Computed values

[GGA-PBEsol] Mg2Mn4Se4TeS (Cm): avg. NN distance at the Mn site (4 neighbors) = 2.531 angstrom